First-principles data

With r2SCAN meta-GGA, we obtain for IrMn2RuSi2Ti2 (space group P-4m2) a main component Vzz of the EFG tensor at Ti of -0.47 ×10²¹ V/m², a ηQ(Ti) of 0.80, an absolute value of eQV_zz/h at the titanium nucleus of 2.80 MHz, a highest nuclear quadrupole resonance frequency of titanium of 0.560 MHz and a main component Vzz of the EFG tensor at Ru of 0.05 ×10²¹ V/m².
With r2SCAN meta-GGA, we obtain for Sc3Ga3Al (space group C2/m) a main component Vzz of the EFG tensor at Al of 1.37 ×10²¹ V/m², a ηQ(Al) of 0.66, an absolute value of eQV_zz/h at the aluminum nucleus of 4.86 MHz and a highest nuclear quadrupole resonance frequency of aluminum of 1.36 MHz.
Calculations on BaGaPdZn2 (space group Imm2) with r2SCAN meta-GGA yield a main component Vzz of the EFG tensor at Ba of -5.44 ×10²¹ V/m², a ηQ(Ba) of 0.01, an absolute value of eQV_zz/h at the barium nucleus of 31.0 MHz, a highest nuclear quadrupole resonance frequency of barium of 15.5 MHz, a main component Vzz of the EFG tensor at Pd of 7.10 ×10²¹ V/m² and a ηQ(Pd) of 0.11.
With r2SCAN meta-GGA, we obtain for Li2ZrN2 (space group P-3m1) a main component Vzz of the EFG tensor at Li of 0.009 ×10²¹ V/m², a ηQ(Li) of 0.00, an absolute value of eQV_zz/h at the lithium nucleus of 0.0085 MHz, a highest nuclear quadrupole resonance frequency of lithium of 0.0042 MHz, a main component Vzz of the EFG tensor at Zr of 2.42 ×10²¹ V/m² and a ηQ(Zr) of 0.00.
Calculations on Ge4NiPt3Y2 (space group P-4m2) with r2SCAN meta-GGA yield a main component Vzz of the EFG tensor at Y of 3.42 ×10²¹ V/m², a ηQ(Y) of 0.12, a main component Vzz of the EFG tensor at Ni of 0.63 ×10²¹ V/m², a ηQ(Ni) of 0.00, an absolute value of eQV_zz/h at the nickel nucleus of 2.45 MHz and a highest nuclear quadrupole resonance frequency of nickel of 1.23 MHz.
With r2SCAN meta-GGA, we obtain for CrMg14Zn (space group Amm2) a main component Vzz of the EFG tensor at Cr of 0.48 ×10²¹ V/m², a ηQ(Cr) of 0.77, an absolute value of eQV_zz/h at the chromium nucleus of 1.74 MHz, a highest nuclear quadrupole resonance frequency of chromium of 0.950 MHz, a main component Vzz of the EFG tensor at Zn of -1.30 ×10²¹ V/m² and a ηQ(Zn) of 0.14.
Calculations on LaPt3Ge (space group Cmcm) with r2SCAN meta-GGA yield a main component Vzz of the EFG tensor at Ge of 6.48 ×10²¹ V/m² and a ηQ(Ge) of 0.59.
With r2SCAN meta-GGA, we obtain for ordered Hf0.5Zr0.5Zn3 (space group P-6m2) a main component Vzz of the EFG tensor at Hf of 10.5 ×10²¹ V/m², a ηQ(Hf) of 0.00, an absolute value of eQV_zz/h at the hafnium nucleus of 856 MHz, a highest nuclear quadrupole resonance frequency of hafnium of 183 MHz, a main component Vzz of the EFG tensor at Zr of 4.87 ×10²¹ V/m² and a ηQ(Zr) of 0.00.
With r2SCAN meta-GGA, we obtain for CuO8SmW2 (space group P-1) a main component Vzz of the EFG tensor at Cu of 10.3 ×10²¹ V/m², a ηQ(Cu) of 0.62, an absolute value of eQV_zz/h at the copper nucleus of 54.8 MHz and a highest nuclear quadrupole resonance frequency of copper of 29.1 MHz.
Calculations on Hf2N2S (space group Immm) with r2SCAN meta-GGA yield a main component Vzz of the EFG tensor at Hf of 24.3 ×10²¹ V/m², a ηQ(Hf) of 0.47, an absolute value of eQV_zz/h at the hafnium nucleus of 1977 MHz, a highest nuclear quadrupole resonance frequency of hafnium of 414 MHz, a main component Vzz of the EFG tensor at N of 0.69 ×10²¹ V/m² and a ηQ(N) of 0.74.
Calculations on Sr2VF6 (space group P21/c) with r2SCAN+U yield a main component Vzz of the EFG tensor at Sr of -4.71 ×10²¹ V/m², a ηQ(Sr) of 0.28, an absolute value of eQV_zz/h at the strontium nucleus of 34.7 MHz, a highest nuclear quadrupole resonance frequency of strontium of 5.75 MHz, a main component Vzz of the EFG tensor at V of -1.57 ×10²¹ V/m² and a ηQ(V) of 0.66.
Calculations on Y2AuC (space group P63/mmc) with r2SCAN meta-GGA yield a main component Vzz of the EFG tensor at Y of 2.31 ×10²¹ V/m², a ηQ(Y) of 0.00, a main component Vzz of the EFG tensor at C of 0.59 ×10²¹ V/m² and a ηQ(C) of 0.00.
With r2SCAN+rVV10, we obtain for K3Gd(C2O4)3·3H2O (space group P-1) a main component Vzz of the EFG tensor at Gd of 2.46 ×10²¹ V/m², a ηQ(Gd) of 0.86, an absolute value of eQV_zz/h at the gadolinium nucleus of 75.6 MHz and a highest nuclear quadrupole resonance frequency of gadolinium of 42.2 MHz.
With r2SCAN meta-GGA, we obtain for EuNa3O8P2 (space group C2/m) a main component Vzz of the EFG tensor at P of 0.87 ×10²¹ V/m² and a ηQ(P) of 0.95.
Calculations on Br6K2LiPu (space group P21/c) with r2SCAN+U yield a main component Vzz of the EFG tensor at K of -0.64 ×10²¹ V/m², a ηQ(K) of 0.25, an absolute value of eQV_zz/h at the potassium nucleus of 0.937 MHz, a highest nuclear quadrupole resonance frequency of potassium of 0.474 MHz, a main component Vzz of the EFG tensor at Li of -0.014 ×10²¹ V/m² and a ηQ(Li) of 0.75.
Calculations on Cu4GaNi (space group C2/m) with r2SCAN meta-GGA yield a main component Vzz of the EFG tensor at Ni of 3.01 ×10²¹ V/m², a ηQ(Ni) of 0.04, an absolute value of eQV_zz/h at the nickel nucleus of 11.8 MHz, a highest nuclear quadrupole resonance frequency of nickel of 5.89 MHz, a main component Vzz of the EFG tensor at Ga of -3.37 ×10²¹ V/m² and a ηQ(Ga) of 0.22.
With r2SCAN meta-GGA, we obtain for Bi2MgMnS4Cl2 (space group C2/m) a main component Vzz of the EFG tensor at Bi of -28.2 ×10²¹ V/m², a ηQ(Bi) of 0.25, an absolute value of eQV_zz/h at the bismuth nucleus of 288 MHz, a highest nuclear quadrupole resonance frequency of bismuth of 47.8 MHz, a main component Vzz of the EFG tensor at Mg of 0.69 ×10²¹ V/m² and a ηQ(Mg) of 0.98.
Calculations on Al2Mg3Sc2 (space group Cmmm) with r2SCAN meta-GGA yield a main component Vzz of the EFG tensor at Sc of -3.22 ×10²¹ V/m², a ηQ(Sc) of 0.16, an absolute value of eQV_zz/h at the scandium nucleus of 17.1 MHz, a highest nuclear quadrupole resonance frequency of scandium of 3.66 MHz, a main component Vzz of the EFG tensor at Al of 1.72 ×10²¹ V/m² and a ηQ(Al) of 0.43.
Calculations on bismuth ruthenate (space group Fd-3m) with r2SCAN meta-GGA yield a main component Vzz of the EFG tensor at Bi of -13.2 ×10²¹ V/m², a ηQ(Bi) of 0.54, an absolute value of eQV_zz/h at the bismuth nucleus of 134 MHz, a highest nuclear quadrupole resonance frequency of bismuth of 21.9 MHz, a main component Vzz of the EFG tensor at Ru of -8.11 ×10²¹ V/m² and a ηQ(Ru) of 0.15.
Calculations on Mo6S8Sr (space group R-3) with r2SCAN meta-GGA yield a main component Vzz of the EFG tensor at Sr of -7.05 ×10²¹ V/m², a ηQ(Sr) of 0.00, an absolute value of eQV_zz/h at the strontium nucleus of 52.0 MHz, a highest nuclear quadrupole resonance frequency of strontium of 8.67 MHz, a main component Vzz of the EFG tensor at Mo of -2.53 ×10²¹ V/m² and a ηQ(Mo) of 0.61.
Calculations on CdNiRhF6 (space group P-31c) with r2SCAN+U yield a main component Vzz of the EFG tensor at Rh of 20.1 ×10²¹ V/m², a ηQ(Rh) of 0.32, a main component Vzz of the EFG tensor at F of -11.0 ×10²¹ V/m² and a ηQ(F) of 0.76.
With r2SCAN meta-GGA, we obtain for LaAg7Zn5 (space group Imm2) a main component Vzz of the EFG tensor at La of 2.70 ×10²¹ V/m², a ηQ(La) of 0.54, an absolute value of eQV_zz/h at the lanthanum nucleus of 13.4 MHz and a highest nuclear quadrupole resonance frequency of lanthanum of 2.79 MHz.
Calculations on Cu8Ge2Zn (space group Immm) with r2SCAN meta-GGA yield a main component Vzz of the EFG tensor at Zn of -1.83 ×10²¹ V/m², a ηQ(Zn) of 0.05, an absolute value of eQV_zz/h at the zinc nucleus of 5.41 MHz, a highest nuclear quadrupole resonance frequency of zinc of 1.62 MHz, a main component Vzz of the EFG tensor at Ge of 3.81 ×10²¹ V/m² and a ηQ(Ge) of 0.70.
With r2SCAN meta-GGA, we obtain for HfLaRh2 (space group Cmcm) a main component Vzz of the EFG tensor at La of 11.6 ×10²¹ V/m², a ηQ(La) of 0.15, an absolute value of eQV_zz/h at the lanthanum nucleus of 57.6 MHz, a highest nuclear quadrupole resonance frequency of lanthanum of 12.3 MHz, a main component Vzz of the EFG tensor at Hf of -10.8 ×10²¹ V/m² and a ηQ(Hf) of 0.91.